Simulation summary

HLE17 predicts that SrPtSnSiGe (P4mm) (superlattice with a 1 + 1 repeat) has a density of states within about 0.4 eV of the Fermi energy of 0.314 states/eV per atom. LDA predicts that Pt5Ge (P-1) has a density of states within about 0.4 eV of the Fermi energy of 0.861 states/eV per atom. r2SCAN gives the neutral Zn vacancy in MgAg5Zn2 (I4/mcm) (32-atom supercell) a density of states within about 0.4 eV of the Fermi energy of 0.268 states/eV per atom. optB86b-vdW gives Mo2NiAl9 (P1) a density of states within about 0.4 eV of the Fermi energy of 0.467 states/eV per atom. r2SCAN+SOC gives the neutral Sr vacancy (next to 6 Te) in Sr4SbTe3 (Pm-3m) (32-atom supercell) a density of states within about 0.4 eV of the Fermi energy of 0.824 states/eV per atom. PBEsol gives a neutral Al vacancy (next to 9 Al, 1 Fe and 1 Mn) in MnFeAl12 (Amm2) (28-atom cell) a density of states within about 0.4 eV of the Fermi energy of 0.376 states/eV per atom. PBEsol predicts that Pb at the La position in low-temperature orthorhombic La2CuO4 (sublattice concentration 1/8) has a density of states within about 0.4 eV of the Fermi energy of 0.188 states/eV per atom. PBEsol gives Ta substituting for Zr in Zr2TiAl (Fm-3m) (1 in 16) a density of states within about 0.4 eV of the Fermi energy of 1.215 states/eV per atom, an electron spin polarization in an energy window around EF of 4.98 % and a maximum local spin moment of 1.059 μ_B. HSE06 predicts that Sc8Pt4Cu2ZnCd (P2/m) (under biaxial strain of -0.8% in the (001) plane) has a density of states within about 0.4 eV of the Fermi energy of 0.462 states/eV per atom, an E_strain of 1.420 meV per atom and a mean biaxial stress (tension positive) of -1.623 GPa. r2SCAN+D3(BJ) predicts that Zr at the Ti position in Ti2In5 (P4/mbm) (25% Zr doping) has a density of states within about 0.4 eV of the Fermi energy of 0.596 states/eV per atom. BLYP predicts that LaCo2Ga5 (Immm) has a density of states within about 0.4 eV of the Fermi energy of 0.615 states/eV per atom. r2SCAN gives ZrSn3S5BrTe2 (Cm) (dopants far apart) a density of states within about 0.4 eV of the Fermi energy of 0.253 states/eV per atom and an energy of the pair relative to the two isolated defects of -0.047 eV. r2SCAN gives LaRhGe3 (Fmm2) a density of states within about 0.4 eV of the Fermi energy of 0.308 states/eV per atom. PBEsol predicts that I substituting for Se in MgCu2SnSe4 (P-42m) (12.5% I) has a density of states within about 0.4 eV of the Fermi energy of 0.196 states/eV per atom. HISS gives Ta8Co2AlGa (P422) (-3% (001) biaxial strain, out-of-plane dimension fixed) a density of states within about 0.4 eV of the Fermi energy of 0.507 states/eV per atom, an E_strain of 52.91 meV per atom and a mean biaxial stress (tension positive) of -18.64 GPa. r2SCAN+SOC predicts that LaHfAu2Ga2 (Amm2) has a density of states within about 0.4 eV of the Fermi energy of 0.584 states/eV per atom.